{"formula": "Pd3HgPbS2", "sg": "R-3m, No. 166", "xc": "r2SCAN", "volume of the conventional unit cell (hexagonal axes) [Å³]": 424.8, "number of formula units Z": 3}
{"formula": "Mg10GeTe12", "sg": "P3", "xc": "r²SCAN+rVV10", "volume of the conventional unit cell (23 atoms) [Å³]": 775.3}
{"formula": "HfTiP", "sg": "Pnma", "xc": "r2SCAN", "unit cell volume [Å³]": 192.7, "number of formula units Z": 4}
{"formula": "Na2CuFe3O8", "sg": "C2/m, No. 12", "xc": "r2SCAN", "unit cell volume [Å³]": 319.2, "number of formula units Z": 2}
{"formula": "YZnPO", "sg": "R-3m, No. 166", "xc": "r2SCAN", "volume of the unit cell (hexagonal axes) [Å³]": 398.6, "number of formula units Z": 6}
{"formula": "HgZn3STe3", "sg": "R3m, No. 160", "xc": "MACE-MPA-0 (machine-learned potential)", "cell volume (hexagonal axes) [Å³]": 699.9, "number of formula units Z": 3}
{"formula": "SrCaTiO4", "sg": "Cmcm, No. 63", "xc": "r2SCAN", "conventional cell volume [Å³]": 426.4, "number of atoms in the cell": 28}
{"formula": "cubic perovskite PbSnO3", "xc": "MACE-MPA-0 (machine-learned potential)", "conventional cell volume (Z = 1) [Å³]": 69.93}